Mg15Hf [P-6m2]
functional: r2SCAN
CIELAB lightness: 91
a*: 2
b* value: -1
CIELAB chroma C*: 2

Mg3Zn2As4 [C2/m]
functional: r2SCAN
CIELAB lightness: 67
a*: 0.00
b* value: -6
CIELAB chroma C*: 6